## NbRh<sub>4</sub>Pt<sub>4</sub> in I4/mmm, no. 139
r²SCAN results
mean Nb Bader volume: 11.2 Å3
mean Rh Bader volume: 14.2 Å3
mean Pt Bader volume: 16.1 Å3

## C<sub>15</sub>H<sub>11</sub>ClO<sub>4</sub> in P2<sub>1</sub>, no. 4
r2SCAN+rVV10 results
main component V<sub>zz</sub> of the EFG tensor at Cl: 34.9 ×10²¹ V/m²
quadrupole asymmetry parameter for chlorine: 0.16
magnitude of C<sub>Q</sub>(Cl): 69.0 MHz
highest-frequency Cl NQR line: 34.6 MHz

## V<sub>2</sub>CoRh<sub>3</sub> in Cmmm, no. 65
r²SCAN results
V–Rh nearest-neighbor distance: 2.57 Å
Co–Rh nearest-neighbor distance: 2.61 Å

## Pd<sub>3</sub>Pb<sub>2</sub>Sb in P6<sub>3</sub>/mmc, no. 194, (11-22) surface plane
r²SCAN results
vacuum work function: 4.32 eV

## LaBiGa<sub>2</sub>O<sub>6</sub> in R3, no. 146
r²SCAN results
effective mass of electrons: 0.48 m0

## Ba3RhGa3 in C2/m
r²SCAN results
Rh–Ga nearest-neighbor distance: 2.53 Å
nearest-neighbour spacing d(Ga–Ga): 2.83 Å
Ba–Rh nearest-neighbor distance: 3.29 Å
Ba–Ga nearest-neighbor distance: 3.34 Å

## Fe<sub>2</sub>RhSn in F-43m, no. 216
r2SCAN+SOC results
spin magnetization: 1.16 T

## Si<sub>5</sub>C in P-6m2, no. 187
HISS results
volume per atom: 16.4 Å³ per atom

## antifluorite sodium selenide, substitutional N impurity at the Se site, in the growth that favours it most
r2SCAN+rVV10 with HSE06 band edges results
midgap formation energy: 2.56 eV

## Y<sub>2</sub>In<sub>2</sub>Se<sub>5</sub>S in Cm, no. 8
HSE06+D3(BJ) results
highest zone-center phonon frequency of the computed cell: 301.8 cm^-1
excess enthalpy over a mechanical mixture of P3m1 YInSe<sub>3</sub> and P3m1 YInS<sub>3</sub>: 23.91 meV/atom

## tetragonal PbTiO3 in P4mm
HSE06 results
calculated energy gap: 3.06 eV

## Cu<sub>3</sub>SbTe<sub>4</sub> in I-42m, no. 121, (100) surface plane, 15.1 Å film
r2SCAN+rVV10 results
near-Fermi-level density of states (DOS, window half-width ≈ 0.2 eV): 0.480 states/eV per atom